VTi2Li2N5 in Cm
functional: r²SCAN
cell volume: 183.6 Å³
number of formula units Z: 2

Mg2Pb2SnSe2Te3 in Imm2
functional: HSE
unit cell volume (Z = 2): 575.7 Å³

scheelite YLiF4
functional: r²SCAN
unit cell volume (Z = 4): 285.4 Å³
volume per atom: 11.89 Å³

Cd3HgSe2Te2 in P3m1
functional: GGA-PBEsol
unit cell volume: 250.6 Å³
number of atoms in the cell: 8
volume per atom: 31.32 Å³

SnTa2 in P6_3/mmc
functional: LDA
unit cell volume: 108.4 Å³
number of atoms in the cell: 6

VTaS4 in Pmc2_1
functional: r2SCAN+rVV10
unit cell volume: 465.1 Å³
number of atoms in the cell: 24
volume per atom: 19.38 Å³

Cu3AgS3 in R-3
functional: r²SCAN
unit cell volume (hexagonal axes, 42 atoms): 716.9 Å³

Cu3AsS4 in Pmn21
functional: r²SCAN
conventional cell volume: 289.1 Å³
number of formula units Z: 2